Simulation summary

* orthorhombic Sr4SbNTe in Cmcm: r²SCAN+rVV10 hole effective mass along the c axis 0.44 m_e, hole mass along the a-axis 0.44 m_e, mh* along b 1.6 m_e
* orthorhombic MgRbCs2Br5 in Immm: r²SCAN+rVV10 mh* along b 0.67 m_e, hole mass along the a-axis 18 m_e
* orthorhombic CuKF5 in Immm: r2SCAN hole mass along the a-axis 0.21 m_e, hole effective mass along the c axis 16 m_e, mh* along b 28 m_e
* orthorhombic GaAsO3 in Pcca: r2SCAN hole mass along the a-axis 0.71 m_e, mh* along b 1.6 m_e, hole effective mass along the c axis 2.3 m_e
* 4H-SiC: r2SCAN hole eff. mass (ab plane) 1.2 m_e, hole effective mass along the c axis 1.4 m_e; vs measured: hole mass = 0.66 m_e (4H, in the basal plane, uppermost valence band, optically detected cyclotron resonance), hole mass = 1.75 m_e (4H, along c, uppermost valence band, optically detected cyclotron resonance)
* triclinic C10H12Cl2N4O2Zn in P-1: r²SCAN+rVV10 mh* at 25° from [101] 7.5 m_e, effective mass of holes at 6° to the b-axis 14 m_e, mh* at 13° from [10−1] 44 m_e
* monoclinic Sn3Pb2S8 in C2/m: r²SCAN+rVV10 mh* at 5° from [10−1] 0.42 m_e, mh* along b 0.83 m_e, hole effective mass at 26° from the normal to the ab plane 1.4 m_e
* trigonal Ca3P2S8 in P-3m1: r2SCAN hole eff. mass (ab plane) 0.50 m_e, hole effective mass along the c axis 39 m_e